- monoclinic Dy1 Pa1 Se4 (C2/m, #12): r2SCAN+rVV10 shifted to the HSE06 gap refractive index at 589 nm (nearly perpendicular to the bc plane) 2.54, refractive index at 589 nm (along b) 3.07, refractive index at 589 nm (at 6° from c) 3.10
- Mg3Pd (P63/mmc): r2SCAN states at the Fermi level 0.46 per eV per atom
- cubic ordered In₀.₇₅Al₀.₂₅P (P-43m, #215): r2SCAN field gradient Vzz (In) 3.46 ×10²¹ V/m², field gradient's asymmetry (In) 0.00, quadrupole coupling size (In) 64.6 MHz, highest NQR line (In) 10.8 MHz, field gradient Vzz (Al) 0.00 ×10²¹ V/m², field gradient Vzz (P) -0.93 ×10²¹ V/m²
- trigonal Cl6 Mg1 Na1 Tl1 (P-31c, #163): r2SCAN+rVV10 energy above hull 0.0 meV/atom, cohesive energy 3.11 eV/atom, density 3.48 g/cm³, formation energy with spin-orbit coupling -1.634 eV/atom
- orthorhombic Ac1 Mn2 O8 Sr3 (Amm2, #38), 300 K: r2SCAN+U frequency below which heat is carried in 100 nm grains (50%) 76 cm-1, frequency below which heat is carried in 100 nm grains (90%) 423 cm-1
- Ba4Bi3 (I-43d): r2SCAN+rVV10 states at the Fermi level 1.05 per eV per atom
- orthorhombic Ge1 O1 Se2 Sr1 (P2₁2₁2₁, #19), (011) facet, Sr-terminated, with Se beneath, from the bulk band edges: r2SCAN surface ionization energy 4.5 eV
- Ba4MnN4 (P-1): r2SCAN volume 23 Å³ per atom
- FeClF (P42/mmc): HSE06 theoretical band gap 4.3 eV
- orthorhombic Be1 Te2 Zn1 (Pmn2₁, #31), antisite zinc on the tellurium sublattice, 2a (0, 0.86, 0.23): r2SCAN+rVV10 with HSE06 band edges transition level above valence band (-1/-2) 1.77 eV, transition level below conduction band (-1/-2) 0.85 eV
- cubic N4 Ti3 V1 (Pm-3m, #221), double counting: fixed, bands: pbesol, kelvin: 600: PBEsol+DMFT at 600 K with a fixed double counting, paramagnetic paramagnet's gap by DMFT 0.0 eV, mass enhancement by DMFT 1.95, electronic heat capacity coefficient γ by DMFT, per formula unit 20.7 mJ/(mol K²), paramagnet's largest lasting local moment along one axis by DMFT 1.11 μB, largest instantaneous local moment along one axis by DMFT 2.00 μB
- orthorhombic Ba1 Cs2 Se5 Ti1 (P2₁2₁2₁, #19): rev-vdW-DF2 density 4.93 g/cm³, energy above competing phases 14 meV/atom
- TiMoRu6 (P4/mmm): PBEsol lattice constant a 3.808 Å, lattice constant c 7.620 Å, density 11.27 g/cm³, mean distance to the nearest neighbour 2.682 Å
- orthorhombic ordered PbSi₀.₂₅Ge₀.₇₅ (Pmm2, #25): SOGGA (remark: doubtful: it relaxed to a cell whose proportions differ from the given one's by over 8%) formation energy 0.3 eV per atom
- BaAu2SnBi (P21/m): r2SCAN+rVV10 mean Bader basin volume (Ba) 27.4 Å³, mean Bader basin volume (Au) 27.8 Å³, mean Bader basin volume (Sn) 23.2 Å³, mean Bader basin volume (Bi) 29.5 Å³
- tetragonal Al4 Ba2 Mg1 Zn3 (P-4m2, #115): r2SCAN shear modulus 34.2 GPa, Young's modulus 83.1 GPa, Poisson ratio 0.22, density 4.26 g/cm³, hydrostatic bulk modulus 48.6 GPa, universal anisotropy index 0.42